With r2SCAN+rVV10, we obtain for CaYZnGaAs2O2 [R3m] a mass density of 5.08 g/cm3, a decomposition energy ΔE_d (compound minus competing phases) of 117 meV/atom and an E_coh of 4.77 eV atom⁻¹.
With r2SCAN meta-GGA, we obtain for a-Co73B27 (remark: a learned potential made the glass) a ρ of 8.171 g/cm3, a mean coordination number of 11.995, an average bond length of 2.367 Å and a per-atom formation energy of 0.009 eV atom⁻¹.
With r2SCAN+rVV10, we obtain for TlVCl3 [P63/mmc] a mass density of 5.00 g/cm3, a decomposition energy ΔE_d (compound minus competing phases) of -26 meV/atom and an E_coh of 3.82 eV atom⁻¹.
Calculations on CuZn2InO4 [P-3m1] with r2SCAN meta-GGA yield a mass density of 6.11 g/cm3, a decomposition energy ΔE_d (compound minus competing phases) of 0 meV/atom and an E_coh of 4.07 eV atom⁻¹.
With r2SCAN meta-GGA, we obtain for Ba3Pt4Bi4 [Immm] a mass density of 10.35 g/cm3, a decomposition energy ΔE_d (compound minus competing phases) of 43 meV/atom, an E_coh of 4.21 eV atom⁻¹ and a density of states at the Fermi energy of 0.54 per eV per atom.
With r2SCAN meta-GGA, we obtain for Hf3GeC2 [P63/mmc] a mass density of 11.87 g/cm3, a decomposition energy ΔE_d (compound minus competing phases) of -8 meV/atom, an E_coh of 7.35 eV atom⁻¹ and a density of states at the Fermi energy of 0.25 per eV per atom.
With r2SCAN meta-GGA, we obtain for NaLi2V3O6 [Cm] a mass density of 4.572 g/cm3, an average nearest-neighbor distance of 2.004 Å, a length of lattice vector a of 4.745 Å, a b-axis lattice constant of 8.218 Å, a unit-cell edge length c of 5.552 Å and a conventional unit-cell parameter β of 106.5 deg.
With r2SCAN+U, we obtain for Co2O3 [R-3c] a mass density of 6.49 g/cm3 and a decomposition energy ΔE_d (compound minus competing phases) of 44 meV/atom. As measured, Co2O3 (phase not stated) has a density of 5.18 g/cm³ (given as specific gravity).
With r2SCAN meta-GGA, we obtain for In2SSe2 [Cm] a mass density of 4.818 g/cm3, an average nearest-neighbor distance of 2.539 Å, a length of lattice vector a of 13.59 Å, a b-axis lattice constant of 4.047 Å, a unit-cell edge length c of 5.786 Å and a conventional unit-cell parameter β of 114.6 deg.
With r2SCAN meta-GGA, we obtain for Ag3ZnGa6 [P-3m1] (remark: elastically unstable) a mass density of 7.92 g/cm3.
Calculations on CoGeON [P4/mmm] with r2SCAN meta-GGA yield a mass density of 6.83 g/cm3.
Calculations on Hf10NiSnSb4 [I422] with r2SCAN meta-GGA yield a mass density of 12.23 g/cm3, a decomposition energy ΔE_d (compound minus competing phases) of 24 meV/atom, an E_coh of 5.63 eV atom⁻¹ and a density of states at the Fermi energy of 0.61 per eV per atom.
Calculations on CoRh3Ga4 [P4/mmm] with r2SCAN meta-GGA yield a mass density of 10.2 g/cm3.
With r2SCAN+rVV10, we obtain for LaHfO2(AsO4) [P-1] (without spin polarization) a mass density of 7.11 g/cm3 and an E_coh of 6.46 eV atom⁻¹.
With r2SCAN+rVV10, we obtain for non-crystalline 33.6Al2O3·30.3B2O3·36.1MgO (remark: a learned potential made the glass) a ρ of 2.707 g/cm3, a Young's modulus of 108.356 GPa, an average cation CN of 4.106, an average bond length of 1.747 Å and a per-atom formation energy of -2.919 eV atom⁻¹.
Calculations on non-crystalline 88.9HfO2·11.1La2O3 with r2SCAN+rVV10 (remark: a learned potential made the glass) yield a ρ of 8.653 g/cm3, a Young's modulus of 135.803 GPa, an average cation CN of 6.553, an average bond length of 2.200 Å and a per-atom formation energy of -3.753 eV atom⁻¹.
Calculations on (NH4)2TiF5 [Pnma] with r2SCAN+U+rVV10 yield a mass density of 2.26 g/cm3.
Calculations on NaIrSn2 [Cmcm] with rev-vdW-DF2 yield a mass density of 8.66 g/cm3, a decomposition energy ΔE_d (compound minus competing phases) of 12 meV/atom and a density of states at the Fermi energy of 0.40 per eV per atom.
With r2SCAN+rVV10, we obtain for non-crystalline Zr0.9Al0.1O1.3N0.433 (remark: a learned potential made the glass) a ρ of 5.39 g/cm3.
Calculations on ZnGa(CN2)N [P-421m] with r2SCAN+rVV10 yield a mass density of 4.33 g/cm3, a decomposition energy ΔE_d (compound minus competing phases) of 24 meV/atom and an E_coh of 4.79 eV atom⁻¹.
Calculations on GaAl2N3 [Cmc21] with r2SCAN meta-GGA yield a mass density of 4.28 g/cm3, a decomposition energy ΔE_d (compound minus competing phases) of 2 meV/atom and an E_coh of 5.37 eV atom⁻¹.
With r2SCAN meta-GGA, we obtain for La2MgNiO6 [R-3] a mass density of 6.66 g/cm3, a decomposition energy ΔE_d (compound minus competing phases) of -45 meV/atom and an E_coh of 5.95 eV atom⁻¹.
Calculations on Cu6SbAsS8 [P-42m] with r2SCAN meta-GGA yield a mass density of 4.62 g/cm3, a decomposition energy ΔE_d (compound minus competing phases) of 21 meV/atom and an E_coh of 3.57 eV atom⁻¹.
With r2SCAN+rVV10, we obtain for La2Co2S5 [C2/m] a mass density of 4.26 g/cm3, a decomposition energy ΔE_d (compound minus competing phases) of 173 meV/atom and an E_coh of 5.21 eV atom⁻¹.